First-principles data

With r2SCAN, we obtain for cubic silver orthovanadate [P-43n, No. 218] a formation energy per atom of -1.23 eV atom⁻¹.
Calculations on triclinic C7H4N2F2 [P-1, No. 2] with r2SCAN+rVV10 yield a C11 of 17.9 GPa, a C12 of 11.6 GPa, a C13 of 6.0 GPa, a C22 of 26.2 GPa, a C23 of 11.8 GPa and a C33 of 33.0 GPa.
With r2SCAN+rVV10, we obtain for a (10-10) slab of hexagonal Y3IrNi2Al3 [P-62m, No. 189] (film 12.1 angstroms in thickness) a workfunction of 3.21 eV.
Calculations on monoclinic Sc2Ti3Si4 [P2_1/c, No. 14] with r2SCAN yield an elongation of the equilibrium crystal habit of 1.02, a flatness of the equilibrium crystal habit of 1.08, a Wulff area fraction of the main facet family of 18 %, a ⟨γ⟩_Wulff of 1.94 J m⁻², a formation energy of a 5-nanometer particle of -0.622 eV atom⁻¹ and a particle sphericity from the Wulff construction of 0.96.